DFT results

Formula & Space group & Theory & Remark & Result \\
\hline
TiV & No. 129 & MACE-MPA-0 (machine-learned potential) & - & volume of the unit cell (4 atoms) 60.88 Å³ \\
FeTa₂S₄ & No. 164 & r²SCAN+rVV10 & - & volume of the unit cell (7 atoms) 117.2 Å³ \\
YHCl₂ & No. 194 & rev-vdW-DF2 & - & volume of the unit cell 156.3 Å³; number of formula units Z 2; volume per atom 19.54 Å³ \\
oxygen & No. 63 & DFT (LDA) & doubtful: it relaxed to a cell whose proportions differ from the given one's by over 8% & volume of the unit cell 80.94 Å³; number of atoms in the cell 8; volume per atom 10.12 Å³ \\
RhBiSe & P213 & DFT-PBEsol & - & volume of the unit cell (12 atoms) 247.6 Å³; volume per atom 20.63 Å³ \\
SrLa₂HfO₆ & No. 148 & WC & - & volume of the unit cell (hexagonal axes, Z = 3) 469.5 Å³ \\
ScGa4N5 & I4/m & DFT-r2SCAN & - & volume of the unit cell 196.8 Å³; number of atoms in the cell 20 \\
Hf2SiN & P63/mmc & SevenNet-0 (machine-learned potential) & - & volume of the unit cell (8 atoms) 120.8 Å³ \\
CrTiF₅ & No. 15 & r²SCAN+U+rVV10 & - & volume of the unit cell (28 atoms) 374.1 Å³; volume per atom 13.36 Å³ \\
RuFe₂Pt & No. 123 & DFT-PBE & not the ground state; doubtful: it relaxed to a cell whose proportions differ from the given one's by over 8% & volume of the unit cell (4 atoms) 54.76 Å³; volume per atom 13.69 Å³ \\
Ni3Pd & Fm-3m & DFT-PBE & - & volume of the unit cell 195.4 Å³; number of atoms in the cell 16 \\
Tl₂HgCl₄ & No. 123 & r²SCAN+rVV10 & - & volume of the unit cell 217.8 Å³; number of atoms in the cell 7 \\
B33 ZrNi & No. 63 & DFT-PBEsol & - & volume of the unit cell 128.8 Å³; number of formula units Z 4 \\
K₂SiP₂ & No. 72 & DFT-PBE & - & volume of the unit cell 555.0 Å³; number of atoms in the cell 20 \\
LiNbO3-type magnesium metatitanate & No. 161 & r²SCAN+rVV10 & - & volume of the unit cell (hexagonal axes, Z = 6) 303.5 Å³ \\
Co₄Ag₃Al₇ & No. 156 & SevenNet-l3i5 (machine-learned potential) & - & volume of the unit cell 207.1 Å³; number of formula units Z 1; volume per atom 14.79 Å³ \\
ZrSi₃O₈ & No. 156 & DFT-PBE & - & volume of the unit cell (12 atoms) 242.5 Å³; volume per atom 20.21 Å³ \\
alpha-Pb3V2O8 & C2 & DFT-r2SCAN & - & volume of the unit cell 396.3 Å³; number of formula units Z 2; volume per atom 15.24 Å³ \\
krypton & No. 225 & r²SCAN+D3(BJ) & - & volume of the unit cell 185.3 Å³; number of atoms in the cell 4 \\
Ta2VMoGa2 & P-4m2 & DFT-r2SCAN & - & volume of the unit cell (Z = 1) 93.92 Å³; volume per atom 15.65 Å³ \\
CoPtSi₂ & No. 123 & DFT-PBEsol & - & volume of the unit cell (Z = 1) 49.32 Å³ \\
BaLu2ZnO5 & P4mm & r²SCANh & - & volume of the unit cell (9 atoms) 127.4 Å³ \\
KLiTiF6 & P21/c & DFT-r2SCAN & - & volume of the unit cell 497.9 Å³; number of atoms in the cell 36 \\
TiBe₁₆Si₁₅As₃₂ & No. 82 & HSEsol & - & volume of the unit cell (Z = 2) 2383 Å³ \\
V₂Ni₈Pt & No. 12 & DFT-r2SCAN & - & volume of the unit cell (Z = 2) 248.2 Å³ \\
ScPd₁₅Zn₄ & No. 123 & DFT-r2SCAN & - & volume of the unit cell (Z = 1) 295.4 Å³ \\
Pt₄Si & No. 129 & MACE-MPA-0 (machine-learned potential) & - & volume of the unit cell (10 atoms) 156.4 Å³ \\
Bi₂SO₆ & No. 64 & MACE-MPA-0 (machine-learned potential) & - & volume of the unit cell 443.6 Å³; number of formula units Z 4 \\
MgCdHg2SeTe3 & Cm & r²SCAN-L & - & volume of the unit cell (16 atoms) 540.6 Å³ \\
Re₂Ga₃ & No. 139 & optB86b-vdW & - & volume of the unit cell (10 atoms) 145.7 Å³ \\
Sc₂Pd₆B & No. 225 & DFT-PBEsol & - & volume of the unit cell (36 atoms) 528.2 Å³; volume per atom 14.67 Å³ \\
Zr3TiIn4Si6Te2 & P21/m & r²SCAN+rVV10 & - & volume of the unit cell 649.9 Å³; number of formula units Z 2 \\